Calculated properties

| formula | space group | method | valence-band hole effective mass within the ab plane [m_0] | hole mass parallel to the c-axis [m_0] |
|---|---|---|---|---|
| BaInSb | P3m1 | r²SCAN+rVV10 | 0.22 | 0.47 |